compound; symmetry; method; nearest neighbours (P–O) [Å]; nearest neighbours (Mn–O) [Å]; nearest neighbours (Co–O) [Å]
CoMn7(PO4)12; P1; r2SCAN+U; 1.51; 1.85; 1.86